Compound & Space group & System & Method & Energy relative to the unstrained cell [meV/atom] & Mean in-plane stress, positive in tension [GPa] \\
\hline
tetragonal Zr3Ru2Pt & P4/mmm, no. 123 & (001) plane strained biaxially by +1% & PET-OMat-S (machine-learned potential) & 2.048 & 1.745 \\